First-principles data

lithium perchlorate (LiClO4) (Pnma) by r2SCAN0 => formation energy -0.62 eV per atom; vs measured: formation enthalpy -381 kJ/mol, or -0.6581 eV/atom (298.15 K)
YTe2Se (Cmcm) by r2SCAN+rVV10 => plasma frequency 6.63 eV, rms Fermi velocity 17.3 ×10⁵ m/s, resistivity times mean free path 19.4 ×10⁻¹⁶ Ω m², lowest plasma frequency 0.41 eV, highest plasma frequency 8.31 eV, resistivity times mean free path along best axis 12.4 ×10⁻¹⁶ Ω m²
Nb3O (R-3c) by PBEsol+DMFT at 600 K with a fixed double counting => magnetic ions' share of the states at the poorer edge of the gap by DMFT, taken as 0 if there is no gap or a wide band sets it 0.00 %
C2H5Cl (P2_1/c) by r2SCAN+rVV10 => electron mass (along a) 1.4 m_e, electron mass (along b) 8.5 m_e, electron mass (normal to the ab plane) 11 m_e
4H-NbSe2 (P-6m2) by r2SCAN+rVV10 => exfoliation energy 22.5 meV/Å²
half-Heusler HfRuSb by r2SCAN meta-GGA => superconducting gap 0.62 meV, gap spread 17 %, London penetration depth 62 nm, coherence length 71 nm, Sommerfeld coefficient with phonon enhancement 13 mJ/(K² mol of formula units), states of both spins at Fermi level 1.06 per eV per atom
P4_12_12 SiO2(100)/Pm-3m FeCo(110) interface by r2SCAN+rVV10 (remark: an idealized interface; this method failed its lab check) => inverse interface capacitance with relaxed ions -1.7 m²/F, added equivalent oxide thickness with relaxed ions -0.6 Å
ScOF (Pnma) by r2SCAN meta-GGA => calculated least direct gap 5.64 eV
Na4Al4As3P (P1), cell parameters taken from Na4In4As3P by EV93 => calculated smallest direct gap 1.022 eV
rhodium(III) fluoride (RhF3) (Fd-3m) by r2SCAN shifted to the HSE06 gap => refractive index at long wavelengths 1.77, electronic permittivity 3.12, refractive index at 589 nm 1.84, Abbe number 13, onset of direct absorption at 1 per μm 3.28 eV, calculated onset above band gap 0.10 eV
HfS2I2 (P-1) by vdW-DF3-opt1 (remark: doubtful: it includes the strain energy of another functional's geometry) => formation energy -1.22 eV per atom
Tm3Pd2Hg3 (11-21) surface (P-62m) by RPBE => adsorption energy of O by RPBE -2.02 eV, adsorption energy of OH by RPBE -1.66 eV, adsorption energy of O less that of OH by RPBE -0.36 eV
PbMgSn2Br8 (P2/m) by r2SCAN+rVV10 => electron density of states mass 1.1 m_e, effective density of conduction states at 300 K 3.1e+19 per cm³, distance to the next conduction band 0.15 eV, hole mass 0.86 m_e, hole density of states mass 1.4 m_e, effective density of valence states at 300 K 4e+19 per cm³
LaAgTe2 (Amm2) by r2SCAN+rVV10 => calculated least direct gap with spin-orbit coupling 0.81 eV
Sc4AgS2 (Cmcm) by r2SCAN meta-GGA (remark: metallic, and in good metals electrons carry most of the heat) => bulk over shear modulus 1.94, longitudinal sound speed 6.02 km/s, transverse sound speed 3.33 km/s, mean sound speed 3.71 km/s, Debye temperature 408 K, minimum lattice thermal conductivity 0.96 W/(m K)
C4H9ClN2 (C2/c) by HSE06 hybrid DFT => calculated band gap 5.68 eV
P-3c1 Mg4Ta2O9(0001) on P63mc CdSe(0001)A by r2SCAN+rVV10 => work of separation 0.87 J/m², shortest distance across 2.37 Å, interface dipole -1.53 eV
Rb2CdF4 (I4/mmm) by WC => calculated band gap 3.82 eV
Im-3m Ta(100) on R-3c Ga2O3(01-12) by r2SCAN+rVV10 (remark: this method failed a lab check: work of separation) => work of separation 3.01 J/m²
Ca5As8 (C2/m) by r2SCAN meta-GGA => mean distance from As to its nearest neighbour 2.386 Å
Pd2HfGa (Fm-3m) by MS2 => formation energy -0.75 eV per atom
Na6MnBr6Cl2 (Fm-3m) by r2SCAN+U+rVV10 => volume 25.6 Å³ per atom
C14H8AsF8N3S (C2/c) by r2SCAN+rVV10 => electrons per atom (filled shells, C 2p) 2.6, band centre from the valence band top (filled shells, C 2p) -4.48 eV, electrons per atom (filled shells, H 1s) 0.7, band centre from the valence band top (filled shells, H 1s) -5.27 eV, electrons per atom (filled shells, As 4s) 0.6, band centre from the valence band top (filled shells, As 4s) -10.85 eV
PdGeSeS2 (C2/m), at 300 kelvin by r2SCAN+rVV10 => lattice thermal conductivity (a) 1.8 W/(m K), lattice thermal conductivity (b) 35 W/(m K), lattice thermal conductivity (c) 1.5 W/(m K)